DFT results

Task: estimate the r²SCAN result for Ti5S2 (C2/c).
Answer: resistivity times mean free path along worst axis 36.0 ×10⁻¹⁶ Ω m²

Q: What does r²SCAN give for BeLi$_2$O$_4$Ti (I$\bar{4}$, tetragonal)?
A: The formation energy is -2.82 eV/atom.

Task: estimate the r²SCAN result for AgLa$_4$Zn (P4/mmm, tetragonal).
Answer: width of hyperbolic range 0.00 eV and mean interband ε2 from 800 to 2500 nm 37

Q: What does GGA-PBEsol give for BaIrP$_2$Rh (I$\bar{4}$m2, tetragonal)?
A: The lowest optical phonon at the zone centre (negative if imaginary) is 79.53 cm⁻¹.

Q: What does r²SCAN+rVV10 give for P6$_3$/mmc Be(0001) on an I$\bar{4}$2m Cu$_2$HgSiTe$_4$(001) substrate (remark: this method failed a lab check: work of separation)?
A: The work of separation is 0.736 J/m².

Q: What does PBEsol with its own U and V give for Ba2CuTeO6 (C2/m) (on the r2SCAN structure)?
A: The spin moment of Cu is 0.70 μB.

Task: estimate the r²SCAN result for MoV$_4$W$_5$ (C2/m, monoclinic).
Answer: permittivity at 633 nm (ε1) -1.7 and permittivity at 633 nm (ε2) 26

Q: What does r²SCAN+D4 give for the (0001) surface of AlSiS (R-3m)?
A: The surface energy is 0.11 J/m2.

Task: estimate the r²SCAN result for HfO$_8$P$_2$Sr (P$\bar{3}$, trigonal).
Answer: nearest neighbours (P–O) 1.50 Å, nearest neighbours (Hf–O) 2.05 Å and nearest neighbours (Sr–O) 2.77 Å

Task: estimate the r²SCAN+rVV10 result for Al$_2$MgSe$_4$ (I$\bar{4}$2m, tetragonal).
Answer: rms displacement along one axis at 298 K (Mg) 0.117 Å, rms displacement along one axis at 298 K (Al) 0.103 Å and rms displacement along one axis at 298 K (Se) 0.104 Å

Q: What does r²SCAN+rVV10 with HSE06 band edges give for substitutional P on the Se site (P$_{Se}$) in SeSi$_2$ (Cmcm, orthorhombic)?
A: The zero phonon line (electron capture at charge 0) is 0.26 eV, the relaxation energy (electron capture at charge 0) is 0.18 eV, the mean phonon energy (electron capture at charge 0) is 35 meV, the lower bound on the Huang Rhys factor (electron capture at charge 0) is 5.3 and the classical barrier to nonradiative capture (electron capture at charge 0) is 0.01 eV.

Q: What does r²SCAN+rVV10 give for the (010) surface plane of BiLa$_3$Se$_6$ (Cmc2$_1$, orthorhombic) (Bi termination above 3 Se and 3 La)?
A: The filled surface states above valence top is 0.30 eV, the empty surface states below conduction bottom is 0.72 eV and the tensile surface stress averaged over directions is -0.1 N/m.

Task: estimate the HSE06 result for BaO (P6$_3$/mmc, hexagonal).
Answer: lowest optical phonon at the zone centre (negative if imaginary) 82.29 cm⁻¹

Q: What does r²SCAN+D3(BJ)-ATM+SOC give for the (11$\bar{2}$0) surface plane of GeN$_2$SiV$_4$ (P$\bar{6}$m2, hexagonal) (thickness t = 7.3 Å) (remark: doubtful: it includes the strain energy of another functional's geometry)?
A: The surface energy is 2.26 J/m2.

Q: What does r²SCAN+U give for BNi$_2$O$_4$ (Pnma, orthorhombic) (remark: without LO-TO splitting)?
A: The highest zone-center phonon frequency is 1345 cm-1.

Q: What does r²SCAN give for As$_4$Sc$_3$Zr (Cmmm, orthorhombic)?
A: The nearest neighbours (Sc–As) is 2.73 Å and the nearest neighbours (Zr–As) is 2.73 Å.